Task: estimate the DFT (r2SCAN) result for cubic intermetallic Cu$_{7}$Sn [Fm$\bar{3}$m].
Answer: principal EFG component V$_{zz}$ at the Sn site 0.00 ×10²¹ V/m²

Q: What does DFT (r2SCAN) give for tetragonal silver manganese tin sulfide (Ag$_{2}$MnSnS$_{4}$) [I$\bar{4}$2m] (remark: without LO-TO splitting)?
A: The top zone-centre optical mode is 327 cm^-1.

Q: What does DFT (PBEsol) give for monoclinic SnSbAs$_{2}$ [Cm]?
A: The Poisson's ratio (Voigt–Reuss–Hill average) is 0.311, the longitudinal sound speed in the polycrystalline material is 3.667 km/s, the v$_{t}$ (polycrystal) is 1.921 km/s and the Debye characteristic temperature from elastic data is 221.2 K.

Task: estimate the r2SCAN+rVV10 result for cubic intermetallic Sc$_{2}$RhIn [Fm$\bar{3}$m].
Answer: median-to-maximum ratio of the plasma frequencies along the three principal axes 1, solar absorptivity of a planar surface 46 %, visible light transmittance of a film 10 nm thick 50 %, −Re(ε)/Im(ε) at a wavelength of 633 nm 0.00, reflectance R at λ = 633 nm 26 % and polarised reflectance contrast ΔR at 633 nm 0 points